DFT results

Crystal	Symmetry	System	Theory	Remark	Result
P	P-3m1	calculated at 300 K	r2SCAN+rVV10	-	frequency at 50% cumulative lattice thermal conductivity 124 cm-1; frequency at 90% cumulative lattice thermal conductivity 183 cm-1
Ag4TeF2	I4/mmm	-	HSE06+BSE	-	lowest direct exciton binding energy 0.392 eV; n(589 nm) with excitonic effects 2.459
Mg2Ge3O8	C2/m	Ge_i defect	r2SCAN with HSE06 band edges	-	unpaired-electron count n_unp at a net charge of +4 0.00; unpaired-electron count n_unp at a net charge of +2 0.00; unpaired-electron count n_unp at a net charge of +1 1; unpaired-electron count n_unp at a net charge of 0 0.00; unpaired-electron count n_unp at a net charge of -1 1; unpaired-electron count n_unp at a net charge of -2 0.00
antifluorite Na2S	Fm-3m	interstitial Na	DFT-HSE06	-	(+/0) charge transition level above the VBM 3.42 eV; (+/0) charge transition level below the CBM 0.11 eV
Hg5CdSTe5	Cm	Te_Hg^0 defect (site 2 of 5), vs. pure elements, 36 atoms/cell	r2SCAN+D3(BJ)-ATM	doubtful: it includes the strain energy of another functional's geometry	E_form 1.55 eV
RhK2Te3O12	R-3m	-	DFT-r2SCAN	-	formation enthalpy -1.24 eV per atom
beta-YF3	-	Li_i defect	r2SCAN with HSE06 band edges	further charges may be stable	unpaired-electron count n_unp at a net charge of +1 0.00; unpaired-electron count n_unp at a net charge of 0 1
AuCoSe2	R-3m	holes	r2SCAN + spin-orbit coupling	The undoped crystal's own electrons and holes change the coefficient by 10 μV/K or more up to 10²⁰ per cm³ at 300 K, up to 10²⁰ at 600 K and up to 10²¹ at 900 K, and the second set's often at heavier doping and lower temperature too. Those values, of which some even have their sign reversed, hang on the overlap, and on giving electrons and holes the same relaxation time. r2SCAN can close a real gap. HSE06 gives these bands a gap of 0.36 eV	Seebeck coefficient (1e+18 cm⁻³ doping, 600 K) -86 μV/K; Seebeck coefficient (1e+19 cm⁻³ doping, 600 K) -84 μV/K; Seebeck coefficient (1e+20 cm⁻³ doping, 600 K) -58 μV/K; Seebeck coefficient (1e+21 cm⁻³ doping, 600 K) 59 μV/K
monoclinic NiP2	C2/c	-	DFT-r2SCAN	-	V_zz(Ni) -3.78 ×10²¹ V/m²; EFG asymmetry parameter η at the Ni site 0.29; magnitude of the Ni quadrupole coupling constant 14.8 MHz; highest NQR transition frequency for Ni 7.51 MHz; V_zz(P) -6.92 ×10²¹ V/m²; EFG asymmetry parameter η at the P site 0.54
HfCs2I6	Fm-3m	holes	r2SCAN + spin-orbit coupling	-	Seebeck coefficient (1e+18 cm⁻³ doping, 600 K) 713 μV/K; Seebeck coefficient (1e+19 cm⁻³ doping, 600 K) 515 μV/K; Seebeck coefficient (1e+20 cm⁻³ doping, 600 K) 322 μV/K; Seebeck coefficient (1e+21 cm⁻³ doping, 600 K) 153 μV/K
CuPt7	Fm-3m	uniaxial strain ∥ [111]: +2%	DFT (LDA)	-	N(E) within ~0.2 eV of E_F 1.242 states/eV per atom
ThBa2F8	I4/mmm	-	DFT-r2SCAN	-	mean Bader atomic volume of barium 24.9 Å^3; mean Bader atomic volume of thorium 17.3 Å^3; mean Bader atomic volume of fluorine 16.4 Å^3